Hf4GaGeB2 in P-6m2, on the lattice of Hf4GaGeC2 by rSCAN → density of states within about 0.2 eV of the Fermi level 0.441 states/eV per atom
Ga1 Sn2 Ta5 in I4/mcm by DFT-r2SCAN → states at the Fermi level 0.56 per eV per atom
As1 C1 Ti2 in R3m by DFT-PBEsol → resistivity at 300 K 24.9 μΩ cm
As8 Te3 in C2/m, neutral arsenic vacancy (site 4 of 4), 33-atom cell by r2SCAN+rVV10 (remark: doubtful: the average over energy may be far from the value at the Fermi level itself, and can even change the other way) → density of states within about 0.4 eV of the Fermi level 0.268 states/eV per atom
Cd1 Hg4 Mg1 Te6 in P3m1, +1.5% biaxial strain in the (0001) plane, other dimensions held by DFT-PBEsol → lowest optical phonon at the zone centre (negative if imaginary) 15.19 cm⁻¹
Fe1 O6 Se2 in P2₁/c by r2SCAN+SOC → spin magnetisation 0.35 T
Ca3Bi2Te6 in R-3m by AMSET without the carriers' screening of phonons (r2SCAN's bands fitted to HSE06's, with spin-orbit coupling) → mobility of holes at 600 K by AMSET 14 cm²/(V s), Seebeck coefficient with 10¹⁹ holes per cm³ at 600 K by AMSET 224 μV/K, mobility of holes at 600 K by AMSET along the second-best axis 20 cm²/(V s), rate at which polar phonons scatter holes in the pure crystal at 600 K 220.7 per ps, share of polar phonons in the pure crystal's scattering of holes at 600 K 91 %, conductivity with 10¹⁹ holes per cm³ at 600 K by AMSET 20 S/cm
Ga3 Ir2 Sc2 in C2/m by DFT-r2SCAN → theoretical band gap 0.00 eV